Calculated properties

Q: What does HSE06+SOC give for valence-band holes in anorpiment (diarsenic trisulfide)?
A: The thermoelectric power (TEP) at 900 K with doping of 1e+18 per cubic centimetre is 667 μV K⁻¹, the thermoelectric power (TEP) at 900 K with doping of 1e+19 per cubic centimetre is 469 μV K⁻¹, the thermoelectric power (TEP) at 900 K with doping of 1e+20 per cubic centimetre is 274 μV K⁻¹ and the thermoelectric power (TEP) at 900 K with doping of 1e+21 per cubic centimetre is 100 μV K⁻¹.

Q: What does r2SCAN+U give for Cd(VO)2(PO4)2 in Fdd2?
A: The calculated minimum direct energy gap is 1.68 eV.

Q: What does r2SCAN+rVV10 give for TiRuTeO7 in Pmn21?
A: The calculated energy gap is 0.00 eV.

Q: What does r2SCAN+rVV10 with HSE06 band edges give for the tetragonal GeO2(100)/Bi4Si3O12(110) heterojunction?
A: The hole barrier from GeO2 into Bi4Si3O12 is -1.06 eV.

Q: What does r2SCAN+rVV10 give for monoclinic iron tantalum sulfide Fe2TaS3 in #11?
A: The slope of ln(magnetic moment) vs. ln(volume) is 0.35 and the bulk modulus (K) is 28.9 GPa.

Task: estimate the MS2 result for cubic intermetallic LiRuGa2 in #225.
Answer: formation energy -0.36 eV per atom

Task: estimate the r²SCAN result for monoclinic strontium indium germanide Sr4InGe in #15.
Answer: local magnetic moment on In 0.14 Bohr magnetons

Q: What does HSE06 give for trigonal C7Ge2Sn3 in #156?
A: The D(E) averaged from about 0.4 eV below to about 0.4 eV above EF is 0.033 states/eV per atom.

Q: What does PBEsol give for tetragonal potassium gallium iodide K4GaI5 in #79 (on the lattice of Rb4GaI5)?
A: The lowest optical phonon frequency at Γ (imaginary shown as negative) is 27.60 cm-1, the average ε∞ is 3.287, the static refractive index n(0) averaged over directions is 1.813 and the double refraction (ne − no) is -0.014.

Task: estimate the r2SCAN+U result for orthorhombic magnesium nickel oxide MgNiO3 in #62.
Answer: stiffness coefficient c11 416 GPa, stiffness coefficient c12 109 GPa, stiffness coefficient c13 146 GPa, stiffness coefficient c22 364 GPa, stiffness coefficient c23 102 GPa and stiffness coefficient c33 346 GPa

Q: What does Boltzmann equation in PET-MAD, on a structure that the potential relaxed and DFT didn't give for trigonal LuO2SY in #156 (temperature: 300)?
A: The mean lattice thermal conductivity κL at 300 K (BTE, machine learning potential) is 12.26 W/m-K, the largest eigenvalue of the κl tensor at 300 K (MLIP + BTE) is 13.79 W/m-K, the smallest principal value of the MLIP-based BTE lattice thermal conductivity tensor at 300 K is 9.19 W/m-K, the lattice thermal conductivity anisotropy ratio κ_max/κ_min at 300 K (BTE, machine-learned potential) is 1.50, the κL,avg (300 K, isotopically pure, BTE, MLIP) is 12.29 W/m-K and the MLIP-BTE average phonon linewidth normalized by frequency at 300 K is 1.16 %.

Task: estimate the r²SCAN result for HfCo in Cmcm.
Answer: DOS at EF 0.33 per eV per atom

Task: estimate the HSE06 result for tetragonal intermetallic Ti2Rh in #139.
Answer: D(E) averaged from about 0.2 eV below to about 0.2 eV above EF 0.321 states/eV per atom and average electron speed at the Fermi level 5.575 10⁵ m/s

Task: estimate the r²SCAN result for orthorhombic hafnium dioxide (HfO2) in #61.
Answer: constant-volume specific heat (Cv, 298 K) 0.268 J g⁻¹ K⁻¹

Task: estimate the r2SCAN+rVV10 result for orthorhombic chromium indium arsenide Cr2InAs3 in #25.
Answer: average volume per atom 20.3 Å^3/atom

Q: What does PBE0 give for trigonal Ge8HgO48Te8Zn7 in #149?
A: The calculated energy gap is 4.26 eV.